Calculated properties

Q: What does BEEF-vdW give for the point defect v<sub>U</sub><sup>0</sup> in URuB<sub>4</sub> [Cmmm] (24-atom simulation cell, with respect to the elemental phases) (remark: doubtful: it includes the strain energy of another functional's geometry)?
A: The ΔE<sub>f</sub> is 4.1 eV.

Task: estimate the r2SCAN meta-GGA result for MgNi7 [Fm-3m] (remark: metallic, and in good metals electrons carry most of the heat).
Answer: Pugh ratio (K/G) 2.07, longitudinal wave velocity 6.03 km s⁻¹, transverse sound velocity 3.27 km s⁻¹, average speed of sound 3.65 km s⁻¹, Debye temperature θ<sub>D</sub> 488 K and κ<sub>min</sub> 1.4 W/(m K)

Task: estimate the r2SCAN meta-GGA result for Sr<sub>2</sub>GaRhO<sub>5</sub> [Cmc2<sub>1</sub>].
Answer: pressure derivative of the band gap -3.2 meV/GPa, calculated dE_g/d ln V 0.31 eV and bulk modulus B 98.3 GPa

Task: estimate the r2SCAN meta-GGA result for Ni<sub>5</sub>Pt<sub>6</sub>Ga [Cmmm].
Answer: orbital-resolved DOS at E<sub>F</sub> for Ni 3d (eV⁻¹ per Ni atom) 1.21, orbital-resolved DOS at E<sub>F</sub> for Pt 5d (eV⁻¹ per Pt atom) 0.51, orbital-resolved DOS at E<sub>F</sub> for Ga 4s (eV⁻¹ per Ga atom) 0.082 and orbital-resolved DOS at E<sub>F</sub> for Ga 4p (eV⁻¹ per Ga atom) 0.17

Task: estimate the r2SCAN + spin-orbit coupling result for Cu<sub>2</sub>CdSiTeSe<sub>3</sub> [Cm] (remark: The undoped crystal's own electrons and holes change the coefficient by 10 μV/K or more up to 10¹⁸ per cm³ at 600 K and up to 10¹⁹ at 900 K, and the second set's often at heavier doping and lower temperature too. Those values, of which some even have their sign reversed, hang on the gap, and on giving electrons and holes the same relaxation time. r2SCAN usually makes a gap too narrow. HSE06 gives these bands a gap of 1.28 eV).
Answer: relaxation-time-normalized electrical conductivity of the undoped crystal along its most conductive axis at 600 K 0.0089 ×10¹⁸ per Ω m s, relaxation-time-normalized electrical conductivity of the undoped crystal along its most conductive axis at 900 K 0.15 ×10¹⁸ per Ω m s, second-largest eigenvalue of the σ/τ tensor at zero doping and 600 K 0.0083 ×10¹⁸ per Ω m s, second-largest eigenvalue of the σ/τ tensor at zero doping and 900 K 0.13 ×10¹⁸ per Ω m s, σ/τ (no doping, third principal direction, T = 600 K) 0.0073 ×10¹⁸ per Ω m s and σ/τ (no doping, third principal direction, T = 900 K) 0.11 ×10¹⁸ per Ω m s

Task: estimate the r2SCAN meta-GGA result for Nb<sub>7</sub>Ge<sub>2</sub>C<sub>6</sub> [R-3m].
Answer: net magnetization 0.0 μB/atom

Task: estimate the r2SCAN meta-GGA result for Fe8Al [I4/mmm].
Answer: net magnetization 2.3 μB/atom

Q: What does r2SCAN meta-GGA give for Zr<sub>12</sub>ZnIn<sub>3</sub> [P4/mmm]?
A: The plasma frequency ω<sub>p</sub> is 3.23 eV, the root-mean-square Fermi velocity is 3.17 ×10⁵ m/s, the ρ<sub>0λ</sub> product is 15.8 ×10⁻¹⁶ Ω m², the minimum plasma frequency is 3.22 eV, the largest principal plasma frequency is 3.26 eV and the ρλ product along the best axis is 15.8 ×10⁻¹⁶ Ω m².

Task: estimate the r2SCAN meta-GGA result for BaMgPd<sub>2</sub>Zn<sub>2</sub> [P-3m1].
Answer: mean Bader basin volume V<sub>Bader</sub> of Ba 29.2 Å³, mean Bader basin volume V<sub>Bader</sub> of Mg 6.2 Å³, mean Bader basin volume V<sub>Bader</sub> of Pd 27.6 Å³ and mean Bader basin volume V<sub>Bader</sub> of Zn 19.1 Å³

Task: estimate the r2SCAN meta-GGA result for Pd<sub>9</sub>NiSn<sub>2</sub> [P4/mmm] (remark: not the ground state; doubtful).
Answer: electronic DOS in a window of about ±0.4 eV centered on the Fermi energy 1.009 states/eV per atom, Hill shear modulus 47.27 GPa, VRH-averaged elastic modulus E 130.0 GPa, elastic tensor component C<sub>11</sub> 206.9 GPa, elastic tensor component C<sub>12</sub> 155.4 GPa and elastic tensor component C<sub>13</sub> 157.8 GPa

Q: What does r2SCAN meta-GGA give for Zr<sub>4</sub>Bi<sub>2</sub>AsP [P-3m1]?
A: The N(E<sub>F</sub>) is 0.28 per eV per atom.

Task: estimate the GGA-PBEsol result for MnFe<sub>2</sub>Pb<sub>3</sub> [Cmmm].
Answer: E<sub>f</sub> 0.3 eV/atom